Sr₂V₃O₈ in C2/m, monoclinic was studied in r²SCAN+U, where its cell volume per atom equals 13.1 Å^3/atom.

(010)-oriented TiGe₂ contact on (001)-oriented germanium, with arsenic substituted for germanium at the interface (1.24×10¹⁴ per cm²) was studied in r²SCAN (remark: the contact is strongly strained; an idealized interface; this method failed its lab check), where its energy difference (Ge site in the 3rd atomic plane of TiGe₂ minus main interface site) equals 0.07 eV and its site energy when replacing germanium in the interior of TiGe₂, with the main interface site taken as zero equals 0.28 eV.

FrNdCdPo₂Te in Cmcm, orthorhombic was studied in HSE (remark: 4f levels left out), where its calculated E_g equals 1.75 eV.

A neutral missing N atom in AcNpN₃ in R-3c, rhombohedral (N-rich) was studied in r²SCAN, where its ΔE_f equals 2.09 eV.